| crystal | space group | method | result |
|---|---|---|---|
| WMo | Cmmm | r2SCAN | W-projected mean phonon frequency 154 cm^-1; Mo-projected mean phonon frequency 207 cm^-1 |
| monoclinic KHTeOF$_{4}$ | P2$_{1}$ | r2SCAN | K-projected mean phonon frequency 121 cm^-1; H-projected mean phonon frequency 1673 cm^-1; Te-projected mean phonon frequency 181 cm^-1; O-projected mean phonon frequency 463 cm^-1; F-projected mean phonon frequency 249 cm^-1 |
| orthorhombic Cu$_{2}$CdSnTe$_{2}$Se$_{2}$ | Fmm2 | r2SCAN+rVV10 | ⟨ω$_{ph}$⟩ 124 cm^-1; first-moment Debye temperature 237 K; ZPVE 23.0 meV per atom; specific heat at constant volume at 298 K 0.250 kJ/(kg K) |
| Rh2Al5 | P63/mmc | r2SCAN | Rh-projected mean phonon frequency 166 cm^-1; Al-projected mean phonon frequency 269 cm^-1 |